DFT results

orthorhombic BeMn$_{2}$B in Amm2, #38 was studied in r2SCAN meta-GGA, where its net spin moment equals 1.2 μB per atom. Within r2SCAN meta-GGA, GdIrCu in Imma is found to have a B$_{0}$ of 149 GPa.